{"formula": "BaYCuS3", "sg": "Cmcm", "case": "at 600 K", "xc": "r2SCAN", "lattice thermal conductivity [W/(m K)]": 1.2, "isotopically pure lattice thermal conductivity [W/(m K)]": 1.2, "lattice thermal conductivity in 100 nm grains [W/(m K)]": 1.0, "lattice thermal diffusivity [mm²/s]": 0.69, "isochoric heat capacity [MJ/(m³ K)]": 1.76, "heat capacity weighted anharmonic linewidth percent of frequency": 5.6}
{"formula": "InSbS", "sg": "Cm", "case": "conduction electrons", "xc": "r2SCAN with spin–orbit coupling", "remark": "The undoped crystal's own electrons and holes change the coefficient by 10 μV/K or more up to 10¹⁸ per cm³ at 900 K, and the second set's often at heavier doping and lower temperature too. Those values hang on the gap, and on giving electrons and holes the same relaxation time. r2SCAN usually makes a gap too narrow. HSE06 gives these bands a gap of 1.22 eV", "Seebeck coefficient at 600 K (doping 1e+18 per cm³) [μV/K]": -474, "Seebeck coefficient at 600 K (doping 1e+19 per cm³) [μV/K]": -286, "Seebeck coefficient at 600 K (doping 1e+20 per cm³) [μV/K]": -143, "Seebeck coefficient at 600 K (doping 1e+21 per cm³) [μV/K]": -71}
{"formula": "PdNa₄P₂S₈", "sg": "P1̄", "xc": "r2SCAN shifted to the HSE06 gap", "refractive index at long wavelengths": 2.14, "electronic permittivity": 4.59, "refractive index at 589 nm": 2.25, "birefringence at long wavelengths": 0.262, "birefringence at 589 nm": 0.346, "Abbe number": 13}
{"formula": "tetragonal KN₃", "xc": "r2SCAN+D4", "formation energy [eV/atom]": -0.23, "experiment": "formation enthalpy -0.33 kcal/mol"}
{"formula": "Ti₈N₇", "sg": "P4₃32", "xc": "r2SCAN", "density [g/cm³]": 5.27, "energy above competing phases [meV/atom]": 4, "cohesive energy [eV/atom]": 6.61, "states at Fermi level [per eV per atom]": 0.44}
{"formula": "(110) Cu₂SiTe₃ surface", "sg": "Cc", "xc": "r2SCAN", "surface energy [J/m2]": 0.38}
{"formula": "GaNiCa", "sg": "P4/nmm", "xc": "r2SCAN", "wavelength (dip in reflectance) [nm]": 480, "reflectance (dip in reflectance) [%]": 45}
{"formula": "ReNaCl₆", "sg": "C2/m", "xc": "r2SCAN+rVV10", "sizes of spin moments (with spin-orbit coupling, Re) [μB]": 1.14}
{"formula": "MnPd₂Hf", "sg": "I4/mmm", "xc": "PBEsol", "remark": "doubtful: differences from other cells or methods may come from unequal k-meshes, smearings or other settings", "elastic constant C44 [GPa]": 91.00}
{"formula": "UAl₂O₆", "sg": "C2/m", "xc": "r2SCAN", "mean electron effective mass [m_e]": 7.50}
{"formula": "Fe3Te3O9(TeO3)", "sg": "P21/c", "xc": "r2SCAN+U", "electrons per atom (filled shells, O 2p)": 5.0, "band centre from the valence band top (filled shells, O 2p) [eV]": -4.04}
{"formula": "PuRb₃F₇", "sg": "Cm", "xc": "r2SCAN+U", "magnetisation [T]": 0.20}
{"formula": "Fe₈MgY₃", "sg": "R3m", "xc": "r2SCAN", "nearest neighbours (Fe–Fe) [Å]": 2.54, "nearest neighbours (Y–Fe) [Å]": 2.95, "nearest neighbours (Mg–Fe) [Å]": 2.98}
{"formula": "Li8La7Ge10", "sg": "Cmmm", "xc": "r2SCAN", "absorption of a small sphere in water (400 to 700 nm) [μm²/μm³]": 12, "absorption of a small sphere in water (700 to 1350 nm) [μm²/μm³]": 5.3}
{"formula": "Fm-3m TbAs(100) on P-4m2 InGaAs2(001) [zincblende (100)]", "xc": "r2SCAN+rVV10", "remark": "this method failed a lab check: work of separation", "work of separation [J/m²]": 1.18}
{"formula": "double perovskite Sr2NiTeO6", "sg": "C2/m", "case": "(20-1) surface, ending in half a plane of Ni over SrO2, from the bulk band edges", "xc": "r2SCAN+U", "surface ionization energy [eV]": 5.32}
{"formula": "NpAg₂BaBr₈", "sg": "P1̄", "xc": "r2SCAN+U", "formation energy [eV/atom]": -1.43}
{"formula": "SnIn₃Ge₂Sb₃", "sg": "R3", "xc": "r2SCAN", "density of states within about 0.4 eV of the Fermi level [states/eV per atom]": 0.350, "highest zone-centre vibration of the computed cell [cm⁻¹]": 156.7, "energy of mixing from InSnSb and InGeSb in the P3m1 structure [meV/atom]": 8.058}
{"formula": "TiTaB", "sg": "Cmcm", "xc": "r2SCAN", "field gradient Vzz (Ti) [×10²¹ V/m²]": -0.73, "field gradient's asymmetry (Ti)": 0.21, "quadrupole coupling size (Ti) [MHz]": 4.36, "highest NQR line (Ti) [MHz]": 0.930, "field gradient Vzz (Ta) [×10²¹ V/m²]": -6.94, "field gradient's asymmetry (Ta)": 0.84}
{"formula": "Ni₃Ge₂", "sg": "Pnma", "xc": "r2SCAN", "electrons per atom (filled shells, Ni 3d)": 8.9, "band centre from the Fermi level (filled shells, Ni 3d) [eV]": -2.28, "electrons per atom (filled shells, Ge 4s)": 1.5, "band centre from the Fermi level (filled shells, Ge 4s) [eV]": -9.48, "electrons per atom (filled shells, Ge 4p)": 3.0, "band centre from the Fermi level (filled shells, Ge 4p) [eV]": -4.34}
{"formula": "Mn2GeO4", "sg": "Pbam", "xc": "HSE06", "remark": "without scattering by spins", "lattice thermal conductivity along a at 300 K by the Boltzmann equation in HSE06 [W/(m K)]": 6.80, "lattice thermal conductivity along b at 300 K by the Boltzmann equation in HSE06 [W/(m K)]": 5.51, "lattice thermal conductivity along c at 300 K by the Boltzmann equation in HSE06 [W/(m K)]": 11.19, "mean lattice thermal conductivity with one isotope of each element at 300 K by the Boltzmann equation in HSE06 [W/(m K)]": 7.88, "lattice thermal conductivity in its best direction at 300 K by the Boltzmann equation in HSE06 [W/(m K)]": 11.19}
{"formula": "Sn₂Ta₂S₇Se", "sg": "P3m1", "case": "neutral Ta_Sn center (site 2 of 2), cell size N_atoms = 48", "xc": "LDA", "density of states within about 0.4 eV of the Fermi level [states/eV per atom]": 0.360}
{"formula": "Al₂Nb₂Hf", "sg": "P4/mbm", "xc": "r2SCAN", "formation energy [eV/atom]": -0.38}
{"formula": "zinc-blende InP", "sg": "F-43m", "case": "W on In's site", "xc": "DD-RSH-CAM", "zero phonon line (hole capture at charge 0) [eV]": 1.26, "relaxation energy (hole capture at charge 0) [eV]": 0.13, "mean phonon energy (hole capture at charge 0) [meV]": 23, "lower bound on the Huang Rhys factor (hole capture at charge 0)": 5.6, "classical barrier to nonradiative capture (hole capture at charge 0) [eV]": 2.49, "emission peak if radiative (hole capture at charge 0) [eV]": 1.13}